Computed values

HSE06 gives rhombohedral silver copper scandium oxide (AgCuSc2O4) (space group R-3m) a calculated bandgap energy of 3.10 eV. evGW@r2SCAN predicts that monoclinic Pt2Cl5F3 (space group Cm) has a calculated minimum direct energy gap of 3.057 eV. EAM (force field) predicts that MoPt7 (space group P-6m2) has a C44 of 35.46 GPa, a polycrystalline Poisson's ratio ν (Hill average) of 0.400, a longitudinal acoustic velocity (polycrystalline average) of 4.028 km/s, a transverse sound velocity vt of the polycrystalline aggregate of 1.647 km/s and a Debye temperature from elastic wave velocities of 223.6 K. r2SCAN predicts that orthorhombic NbSbO4 (space group Pnna) has a formation energy of -2.30 eV per atom. HSEsol predicts that monoclinic AlCdSbTe (space group Cc) has a static εr of 11.3. r2SCAN+U gives tetragonal Co3ZnCa8Si8O28 (space group P-4) an n-type DOS effective mass of 0.39 mₑ, a CB effective density of states at 300 K of 6e+18 cm^-3, a CB1–CB2 separation within the CBM spin channel of 0.56 eV, an energy separation to the opposite-spin conduction band minimum of 0.02 eV, a mh of 23 mₑ and a density of states effective mass of holes of 10 mₑ. r2SCAN predicts that orthorhombic intermetallic LaY2Ni (space group Cmcm) has a maximum ρλ over the transport axes of 26.0 ×10⁻¹⁶ Ω m² and a transport spin polarization of 8 %. PBEsol gives rhombohedral zinc indium tin oxide (ZnIn2SnO6) (space group R3) (+2.4% uniaxial deformation along [0001]) a total energy per atom referenced to zero strain of 3.403 meV per atom and a uniaxial stress (tension positive) of 3.800 GPa. PBEsol+SOC predicts that tetragonal intermetallic Co3Pd5 (space group P4/mmm) (biaxially strained by -3% in the (001) plane) has a calculated bandgap energy of 0.00 eV. r2SCAN predicts that tetragonal intermetallic Fe3Rh2Pd (space group P4/mmm) has a cell volume per atom of 13.6 Å³/atom. r2SCAN predicts that tetragonal SnGaPdIrSr (space group P4/nmm) has an optical reflectivity R at 450 nm of 49 %, an optical reflectivity R at 550 nm of 59 %, an optical reflectivity R at 633 nm of 62 % and an optical reflectivity R at 650 nm of 63 %. r2SCAN+rVV10 gives a film of rock-salt KF (100) on 4H SiC (11-20) a work of separation per unit area of 1.05 J/m2, a shortest distance across the interface of 1.74 Å and an interface dipole barrier of -4.52 eV. r2SCAN+rVV10 predicts that rhombohedral potassium sodium iodide (KNaI2) (space group R-3m) has an average atomic basin volume of potassium from Bader analysis of 22.3 Å^3, an average atomic basin volume of sodium from Bader analysis of 10.5 Å^3 and an average atomic basin volume of iodine from Bader analysis of 58.8 Å^3. r2SCAN+rVV10 with HSE06 band edges gives cubic NaCl (100) on top of cubic Si (100) a valence band offset of NaCl with respect to Si of -3.72 eV and a conduction band offset of NaCl with respect to Si of 1.85 eV. PBEsol+DMFT predicts that TaNi4 (space group R-3m) has a largest long-lived d-shell local moment in the paramagnetic state of 0.366 μB, a largest equal-time local magnetic moment of any d shell of 1.057 μB and a m*/m_band of 2.201. HSE06 with spin-orbit coupling predicts that 1T-ZrSe2 (space group P-3m1) (using the r2SCAN-rVV10 relaxed structure) has a calculated bandgap energy of 0.81 eV. Experiment gives ZrSe2 (P-3m1) an optical gap of 1.2 eV (C6 (CdI2 type), 298 K). r2SCAN gives BiGa2IrO8 (space group Cmmm) a bulk modulus of 202 GPa. PBEsol predicts that orthorhombic intermetallic HfTaGa (space group Fmmm) has a cell volume per atom of 17.6 Å³/atom. HSE06 gives Cs2Hg3I8 (space group Cm) (on the r2SCAN+rVV10 structure) (remark: it relaxed far from the starting structure) a calculated minimum direct energy gap of 2.61 eV. r2SCAN+rVV10 with HSE06 band edges gives fcc Pd (110)/orthorhombic Ca2SnO4 (101) (remark: this method failed a lab check: a barrier's change between two metals on one substrate) a barrier height ΦBn of 1.58 eV and a barrier height ΦBp of 2.89 eV. r2SCAN+rVV10 gives Pn-3m SiC2N4(100), distorted by relaxation, on P-6m2 WN(10-10) (remark: this method missed its lab check) an out-of-plane high-frequency dielectric constant of the film of 2.40. r2SCAN gives ScZr4Cd (space group Cmmm) (on the lattice of ScZr4In) a frequency of the lowest Γ-point optical mode (negative values denote imaginary frequencies) of 92.37 1/cm. HSE06 predicts that CrRuF6 (space group R-3) has a largest absolute integrated magnetization in any Cr atomic sphere of 2.44 μB and a largest absolute integrated magnetization in any Ru atomic sphere of 0.66 μB. HISS predicts that Cr2AlC (space group R3m) has a density of states within about 0.2 eV of the Fermi energy of 0.253 states/eV per atom and a mean Fermi speed of 4.593 10⁵ m/s. r2SCAN gives hexagonal intermetallic Y3Mg3ZnGa2 (space group P-62m) (remark: metallic, and in good metals electrons carry most of the heat) a ratio of bulk modulus to shear modulus of 1.53, a longitudinal speed of sound of 5.13 km/s, a transverse speed of sound of 3.03 km/s, a vm of 3.36 km/s, a T_Debye of 355 K and a κL,min of 0.78 W/m·K. r2SCAN predicts that orthorhombic intermetallic Fe3Ni4Zn (space group Pmmm) has a lightness in the CIE L*a*b* color space of 82, a CIE a* of 1, a b* of 2 and a chroma C* of 2. PBEsol gives Li2SrCaSb2 (space group P-3m1) (remark: doubtful: the gap is so narrow that the bands may be inverted) an orientationally averaged effective hole mass (harmonic average) of 0.165 mₑ. PET-OMat-S (machine-learned potential) predicts that orthorhombic lanthanum ruthenium carbide (LaRuC2) (space group Amm2) has a frequency of the lowest Γ-point optical mode (negative values denote imaginary frequencies) of 116.1 1/cm. r2SCAN gives orthorhombic calcium rhodium silicide (Ca2RhSi3) (space group Fmmm) an average atomic basin volume of calcium from Bader analysis of 13.9 Å^3, an average atomic basin volume of rhodium from Bader analysis of 27.3 Å^3 and an average atomic basin volume of silicon from Bader analysis of 23.1 Å^3. r2SCAN+U gives rhombohedral potassium sodium vanadium fluoride (K2NaVF6) (space group R-3m) a fluorine electric field gradient (Vzz) of 5.10 ×10²¹ V/m² and a (Vxx − Vyy)/Vzz at the F site of 0.39. r2SCAN predicts that orthorhombic palladium arsenide (Pd2As) (space group Cmc21) has an electron-phonon resistivity at 300 K of 85.0 μΩ·cm. r2SCAN shifted to the HSE06 gap gives cubic uranium nitride (UN2) (space group Fm-3m) a linear absorption coefficient (direct transitions, 589 nm) of 24 per μm and an ideal solar conversion efficiency of a 0.5 micron thick PV cell without phonon-assisted absorption of 21.7 %.